Computed values

orthorhombic TiWO5 (Pmn21, orthorhombic); DFT (PBE); unit cell volume (14 atoms): 189.7 Å³
KNd2NiO5 (Immm); r²SCAN+U; unit cell volume: 259.0 Å³; number of atoms in the cell: 18; volume per atom: 14.39 Å³
rhombohedral CmPS3 (R-3c, rhombohedral); r²SCAN+rVV10; volume of the unit cell (hexagonal axes, 30 atoms): 588.6 Å³
monoclinic Al2Ga4Te3S3 (Cm, monoclinic); DFT-LDA; cell volume (24 atoms): 583.9 Å³; volume per atom: 24.33 Å³
tetragonal ScHfAu4 (P4/mmm, tetragonal); r²SCAN+SOC; volume of the conventional unit cell (Z = 1): 109.0 Å³
K2PbSb2 (Ibam); HISS; unit cell volume: 840.5 Å³; number of atoms in the cell: 20
BaLaPt8B2 (P6/mmm); r2SCAN meta-GGA; volume of the unit cell (12 atoms): 203.9 Å³
monoclinic Ge3SiO8 (P2/m, monoclinic); vdW-DF3-opt1; cell volume V (12 atoms): 108.4 Å³
rhombohedral Cu2Sn3 (R-3c, rhombohedral); DFT (PBEsol); volume of the unit cell (hexagonal axes): 619.0 Å³; number of formula units Z: 6; volume per atom: 20.63 Å³
rhombohedral La2NiTiO6 (R-3, rhombohedral); r²SCAN+U; volume of the conventional unit cell (hexagonal axes): 363.3 Å³; number of atoms in the cell: 30
PbSi3C2Ge2 (Cmm2); r2SCAN meta-GGA; cell volume: 269.6 Å³; number of formula units Z: 2; volume per atom: 16.85 Å³
tetragonal KHBr2 (I4/mcm, tetragonal); optB88-vdW; unit cell volume (16 atoms): 418.5 Å³